r2SCAN+rVV10 predicts that Ba3MgNb2O9(01-11)/SrTiO3(100) has a work of separation of 2.74 J/m², a shortest distance across of 1.86 Å and an interface dipole of -3.03 eV.